Compound & Space group & System & Functional & Remark & Result \\
\hline
tetragonal MnF$_{2}$(100) on top of orthorhombic perovskite BaTiO$_{3}$(010) & - & - & r2SCAN+rVV10 & - & work of separation 1.52 J/m²; shortest distance across 1.91 Å; interface dipole 0.941 eV \\
VCoNi3Si7 & Amm2 & Ga substituting for Si (site 3 of 5), 1 in 14 & PBEsol+DMFT & - & largest lasting moment of a d shell in the paramagnet 0.396 μB; largest instantaneous moment of a d shell 1.982 μB \\
intermetallic ScZrAl$_{2}$ & Pmma, #51 & - & DFT (r2SCAN) & - & volume 19.3 Å³ per atom \\
LiAgCuTaTe4 & P222 & - & DFT (LDA) & - & formation energy -0.33 eV per atom \\
rubidium tin bromide Rb$_{3}$SnBr$_{6}$ & R-3, #148 & - & r2SCAN+rVV10 & - & mean Bader charge (Rb) 0.85 e; mean Bader charge (Sn) 1.48 e; mean Bader charge (Br) -0.67 e \\
Ba1 Cd1 La1 Sr1 Te4 & Imma, #74 & ordered, space group Imma, 50% unlike pairs & SG4 & doubtful: it includes the strain energy of another functional's geometry & formation energy -1.23 eV per atom \\
Ti10CuSb5 & C2 & neutral Ti vacancy (6-fold site), 32-atom cell & DFT (r2SCAN) & - & density of states within about 0.4 eV of the Fermi level 0.929 states/eV per atom \\
2H-LiNbS$_{2}$ & - & 600 K & DFT (r2SCAN) & - & frequency below which heat is carried (50%) 132 cm-1; frequency below which heat is carried (90%) 175 cm-1 \\
yttrium cobalt silicide Y$_{2}$Co$_{3}$Si & R-3m, #166 & - & DFT (r2SCAN) & - & Curie temperature 457 K; mean field temperature 598 K; Curie Weiss temperature 598 K; magnon bandwidth 531 meV \\
intermetallic Mo$_{2}$Rh$_{3}$Pt$_{3}$ & Pm, #6 & - & DFT (r2SCAN) & - & bulk modulus 290 GPa \\
intermetallic SrPtAu & Imma, #74 & - & DFT (r2SCAN) & - & states at the Fermi level per eV per atom of its element (Sr 4d) 0.21; states at the Fermi level per eV per atom of its element (Pt 5d) 0.13; states at the Fermi level per eV per atom of its element (Au 5d) 0.049 \\
intermetallic Zn$_{7}$Al & P-6m2, #187 & - & DFT (r2SCAN) & - & nearest neighbours (Zn–Zn) 2.61 Å; nearest neighbours (Zn–Al) 2.62 Å \\
Ge3 S1 Se2 & C2/m, #12 & (131) surface plane, top layer Ge3 S1 Se2, then Ge3 S1 Se2 & DFT (r2SCAN) & - & tensile surface stress averaged over directions -1.1 N/m \\
Cl3 S8 Sb1 & P-1, #2 & - & r2SCAN with spin–orbit coupling & - & valence spin splitting 0.00 meV; valence spin splitting coefficient α 0.00 eV Å; conduction spin splitting 0.00 meV; conduction spin splitting coefficient α 0.00 eV Å \\
ordered GaAs$_{0.75}$P$_{0.25}$ & P-43m, #215 & - & DFT (r2SCAN) & - & rms displacement along one axis at 298 K (Ga) 0.088 Å; rms displacement along one axis at 298 K (As) 0.081 Å; rms displacement along one axis at 298 K (P) 0.081 Å \\
strontium tantalum vanadium oxide SrTa$_{2}$V$_{2}$O$_{11}$ & Cm, #8 & mobile electrons & HSE06 with spin–orbit coupling & - & Seebeck coefficient at 300 K (doping 1e+18 per cm³) -511 μV/K; Seebeck coefficient at 300 K (doping 1e+19 per cm³) -315 μV/K; Seebeck coefficient at 300 K (doping 1e+20 per cm³) -140 μV/K; Seebeck coefficient at 300 K (doping 1e+21 per cm³) -50 μV/K \\
Re deposited on AlGaN$_{2}$(000-1) & - & - & r2SCAN with HSE06 band edges & this method failed its lab check & electron barrier 1.51 eV; hole barrier 2.68 eV \\
As4 Cd1 Si2 Zn1 & I-4, #82 & 600 K & DFT (r2SCAN) & - & cubic forces at classical thermal displacements percent of harmonic 24; four phonon percent of heat carrying phonons scattering 19; tunnelling percent of conductivity 3 \\
cesium rubidium indium chloride CsRb$_{2}$InCl$_{6}$ & R3, #146 & - & PET-OMat-S (machine-learned potential) & - & bulk modulus 13 GPa \\
intermetallic Pd$_{8}$InGa$_{2}$ & C2/m, #12 & - & DFT (r2SCAN) & - & plasma frequency 5.08 eV; rms Fermi velocity 6.64 ×10⁵ m/s; resistivity times mean free path 13.4 ×10⁻¹⁶ Ω m²; lowest plasma frequency 4.75 eV; highest plasma frequency 5.53 eV; resistivity times mean free path along best axis 11.2 ×10⁻¹⁶ Ω m² \\
MgHfF6 & R-3 & - & DFT (r2SCAN) & - & mean electron effective mass 13.00 electron masses \\
intermetallic Mg$_{2}$LaPd$_{2}$ & Fmmm, #69 & - & SOGGA & - & volume 20.8 Å³ per atom \\
La1 Sb3 Te6 & P2$_{1}$/m, #11 & - & r2SCAN+rVV10 shifted to the HSE06 gap & - & refractive index at 589 nm (along b) 4.89; refractive index at 589 nm (nearly perpendicular to the bc plane) 4.88; refractive index at 589 nm (at 8° from c) 5.21 \\
Mn3 S3 Se2 Sn2 & R3m, #160 & in the Sn$_{2}$Cd$_{3}$S$_{3}$Se$_{2}$ lattice & PBEsol+DMFT & - & calculated band gap 1.08 eV \\